formula & space group & method & remark & result \\
\hline
dicobalt germanide (Co2Ge) & P-62m & PBEsol & - & unit cell volume (9 atoms) 102.1 Å³ \\
NaLaO2 & I41/amd & r2SCAN+rVV10 & - & unit cell volume 259.7 Å³; number of atoms in the cell 16 \\
europium ditelluride (EuTe2) & I4/mmm & r2SCAN+rVV10 & - & unit cell volume (Z = 4) 373.0 Å³ \\
C14H10ClN3S2 & P21 & r2SCAN+rVV10 & - & unit cell volume (60 atoms) 666.6 Å³ \\
HfZrTi2O8 & P2 & r²SCAN & - & unit cell volume 153.4 Å³; number of formula units Z 1 \\
Nb6IrGa & Pm-3 & r²SCAN & - & unit cell volume (8 atoms) 136.8 Å³ \\
Na2AgAlAs2 & Ibam & r²SCAN & - & unit cell volume 507.1 Å³; number of formula units Z 4; volume per atom 21.13 Å³ \\
Ag2CuRuO4 & P2/m & r2SCAN+U & - & unit cell volume 101.4 Å³; number of formula units Z 1; volume per atom 12.68 Å³ \\
Al12P6BiSb4As & Cm & PBEsol & - & unit cell volume (48 atoms) 1164 Å³ \\
MoCu3Te4 & P-43m & mBEEF & - & unit cell volume (Z = 1) 205.0 Å³ \\
Al4TeSeS2 & P3m1 & PET-OMAD-S+D3(BJ) (machine-learned potential) & - & unit cell volume 184.8 Å³; number of formula units Z 1 \\
Cu2MgBeAl2Te4Se2 & P2 & HSE06 & - & unit cell volume 305.8 Å³; number of atoms in the cell 12; volume per atom 25.48 Å³ \\
InSbF6 & C2/m & r²SCAN & - & unit cell volume 283.6 Å³; number of formula units Z 2 \\
TiNbGaAl & Pmmm & r²SCAN & - & unit cell volume (4 atoms) 64.04 Å³ \\
Pb3CdSTe3 & R3m & LDA & - & unit cell volume (hexagonal axes) 686.8 Å³; number of atoms in the cell 24 \\
Cd3ZnTeSe3 & Amm2 & PBEsol & - & unit cell volume 449.8 Å³; number of atoms in the cell 16; volume per atom 28.11 Å³ \\
W23TcN48 & C222 & r²SCAN & - & unit cell volume (Z = 2) 2982 Å³ \\
Nb3Co2NiSi3 & P3m1 & PBE & - & unit cell volume (9 atoms) 136.7 Å³ \\
Ag3NbSeTe3 & R3m & MACE-MPA-0 (machine-learned potential) & - & unit cell volume (hexagonal axes) 796.2 Å³; number of formula units Z 3; volume per atom 33.18 Å³ \\
MgZnP & C2/m & PBEsol & - & unit cell volume 217.3 Å³; number of formula units Z 4; volume per atom 18.10 Å³ \\
ZrTi3N4 & Pmmm & r2SCAN+SOC & - & unit cell volume (8 atoms) 81.63 Å³ \\
NaInSn2P4 & I-4 & r²SCAN & - & unit cell volume (16 atoms) 422.6 Å³ \\
CsRbLi4BiSb & Pmm2 & SevenNet-l3i5+D3(BJ) (machine-learned potential) & doubtful: it relaxed to a cell whose proportions differ from the given one's by over 8% & unit cell volume 239.8 Å³; number of formula units Z 1 \\
BaTaSe3 & P63/mmc & r2SCAN+rVV10 & - & unit cell volume (Z = 2) 261.0 Å³; volume per atom 26.10 Å³ \\